Computed values

[DFT-r2SCAN] orthorhombic EuRuB₄ (Pbam): shear modulus G = 179 GPa, Young's modulus of elasticity = 416 GPa
[DFT-r2SCAN] hexagonal SrAu₂ (P6/mmm): calculated E_g = 0.00 eV
[DFT-r2SCAN] tetragonal ScMg (P4/nmm): atomic volume = 23.7 Å3/atom
[DFT-HSE06] scheelite-type SrMoO₄, N-on-O substitution (remark: further charges may be stable): acceptor level (0/-) above E_v = 2.40 eV, acceptor level (0/-) below E_c = 2.85 eV
[DFT-r2SCAN] SrLa5Ag6 (Cmmm): DOS at the Fermi level = 0.76 per eV per atom
[DFT-r2SCAN] V3Mo2Ru (P4/mmm) (remark: metallic, and in good metals electrons carry most of the heat): Wiedemann–Franz estimate of κ_e at T = 300 K = 69 W/mK, B/G = 2.94, longitudinal sound velocity = 6.42 km/s, transverse elastic wave velocity v_t = 3.11 km/s, Debye-averaged speed of sound = 3.49 km/s, θ_D = 431 K, minimum lattice thermal conductivity κ_min = 1.2 W/mK
[r2SCAN+rVV10 shifted to the HSE06 gap] monoclinic Li₃Pb₂PaSe₆ (C2/m): calculated offset of the absorption onset above the band gap = 0.57 eV, threshold energy for direct absorption of 10 per micrometer = 2.95 eV, linear absorption coefficient (direct transitions, 589 nm) = 0.00 per μm, photovoltaic efficiency limit of a 0.5 μm film from direct optical transitions = 10.0 %
[r2SCAN+U] triclinic Ba₂SmMoO₆ (P1̄): O 2p electron count per atom (filled states) = 5.0, DOS-weighted average of E − E_VBM over occupied O 2p states = -3.30 eV
[DFT-HSE06] C40 CrSi2 (P6222), Pb substituting for Cr, 1 in 9: calculated energy separation between the highest filled and lowest empty states = 0.031 eV
[r2SCAN+rVV10] cubic Pt (110)/rhombohedral Pt₃Te₄ (0001) interface: work of separation (WoS) = 2.17 J/m², shortest nearest-neighbor distance across the interface = 2.47 angstrom, work function of Pt minus that of Pt₃Te₄ = 0.63 eV
[r2SCAN+rVV10] rhombohedral La₃Y₃ScSe₈ (R3̄m): interband ε_2 at 3 eV = 0.94, interband ε_2 at 5 eV = 7.6
[DFT-r2SCAN] rhombohedral LaSbO₃ (R3m): ΔE(VB1–VB2) = 0.02 eV
[DFT-r2SCAN] Sr3Mg7Ga4 (C2/m): ⟨q_Bader⟩(Sr) = 1.28 e, ⟨q_Bader⟩(Mg) = 1.07 e, ⟨q_Bader⟩(Ga) = -2.83 e
[r2SCAN with HSE06 band edges] monoclinic Bi₂TeO₆ (P2₁/c), C-on-O substitution, at (0.31, 0.15, 0.01) on a 4e lattice site: zero-phonon transition energy for hole capture by the q = +3 defect = 2.65 eV, relaxation energy for hole capture in charge state +3 = 1.76 eV, mean phonon energy ħω for hole capture at q = +3 = 50 meV, photoluminescence peak energy for radiative recombination of a valence-band hole with the defect in charge state +3 = 0.89 eV, PL band width W(300 K) for hole capture by the +3 state = 0.81 eV
[DFT-r2SCAN] orthorhombic EuDyPd₂In₄ (Amm2): atomic volume = 22.7 Å3/atom
[r2SCAN with HSE06 band edges] orthorhombic ZnAlON (Pmc2₁), Mg-on-Al substitution (remark: further charges may be stable): photoluminescence linewidth at 300 K for recombination of a conduction-band electron with the defect in charge state 0 = 0.51 eV
[DFT-HSE06] monoclinic Sb₂O₃ (C2/m): calculated E_g = 3.88 eV [experimental value: Sb2O3 (phase not stated): band gap = 4.2 eV]
[r2SCAN+U] orthorhombic SrCaMnTiO₆ (Pma2): VB1–VB2 splitting in the spin channel of the VBM = 0.00 eV
[r2SCAN+D4] orthorhombic ordered CaCd₀.₅Zn₀.₅Se₂ (Amm2): lowest zone-center optical phonon frequency (negative if imaginary) = 31.10 cm⁻¹, average high-frequency dielectric constant = 4.914, long-wavelength refractive index n_∞ averaged over polarisation directions = 2.217
[DFT-r2SCAN] NdHoZr2O7 (Imma): bulk modulus B_0 = 178 GPa
[r2SCAN+rVV10] triclinic C₁₆H₁₅BrN₂O (P1̄): C 2p electron count per atom (filled states) = 2.8, DOS-weighted average of E − E_VBM over occupied C 2p states = -5.33 eV, H 1s electron count per atom (filled states) = 0.7, DOS-weighted average of E − E_VBM over occupied H 1s states = -5.90 eV, O 2p electron count per atom (filled states) = 4.7, DOS-weighted average of E − E_VBM over occupied O 2p states = -3.48 eV
[r2SCAN+rVV10 with HSE06 band edges] tetragonal BaTiO₃ (100) covered by orthorhombic PdS₂ (001): barrier height for holes going from PdS₂ to BaTiO₃ = 1.42 eV, barrier height for electrons going from BaTiO₃ to PdS₂ = -0.96 eV
[r2SCAN with HSE06's shift] amorphous Ge₂₆P₁₄Si₇Te₅₃ (remark: a learned potential made the glass; this method failed a lab check: Tauc gap, between like materials): calculated E_g (Tauc) = 0.553 eV
[DFT-r2SCAN] hexagonal Pr₄N₃Br (P6₃/mmc): atomic volume = 20.1 Å3/atom
[DFT-r2SCAN] Ta2N (P-31m), neutral N vacancy, site 2d at 1/3 2/3 0.5, N-rich: E_f (unrelaxed) = 3.49 eV, change in total magnetization = 0.0 μ_B
[r2SCAN + spin-orbit coupling] orthorhombic VMnGa₅ (Cmmm): spin magnetisation = 0.33 T
[r2SCAN+rVV10] rhombohedral Na₂TlScBr₆ (R3): ab-plane effective electron mass = 5.4 m₀, electron m* (∥ c) = 4.3 m₀
[DFT-r2SCAN] orthorhombic Ta₄V₂Si₅ (Ibam): unscreened free-carrier plasma energy ħω_p = 2.86 eV, minimum Drude plasma frequency over polarization directions = 2.20 eV, lowest-energy plasmon = 21.08 eV, solar absorptance of an opaque sample = 44 %, luminous transmittance of a 10 nm thick film = 25 %, width of the hyperbolic frequency range = 0.00 eV
[DFT-PBEsol] rhombohedral CaPd₂Sb (R3̄m): ρ_0λ within the basal plane = 11.14 10⁻¹⁶ Ω m², Voigt-Reuss-Hill Poisson ratio ν_VRH = 0.275, longitudinal acoustic velocity (polycrystalline average) = 3.638 km/s, transverse elastic wave velocity in the polycrystal = 2.027 km/s, Debye temperature (elastic) = 243.9 K
[DFT-r2SCAN] Rb2Pt3US6 (Fmmm): electron density-of-states effective mass = 2.8 m₀, CB effective density of states at 300 K = 1.2e+20 per cm³, energy separation to the next conduction band of the same spin = 0.08 eV, ΔE from CBM to opposite-spin CBM = 0.64 eV, effective mass of a hole (m*_h) = 6.7 m₀, hole DOS mass m_dh = 2.8 m₀
[DFT-r2SCAN] tetragonal Sr₃W₂N₆ (I4/mmm): atomic volume = 14.8 Å3/atom
[DFT-r2SCAN] CaCuO2 (Cmmm), at 600 K: median mean free path of heat-carrying phonons = 2.7 nm, median heat-carrier speed = 3.8 km/s, median phonon lifetime (heat-carrying modes) = 0.74 ps